LaPd$_3$B [P4mm, No. 99] / r2SCAN / first-neighbor distance r(Pd–B): 2.17 Å / first-neighbor distance r(La–Pd): 2.93 Å
Rb4Ag3F10 [I4/mmm] / r2SCAN / first-neighbor distance r(Ag–F): 2.16 Å / first-neighbor distance r(Rb–F): 2.75 Å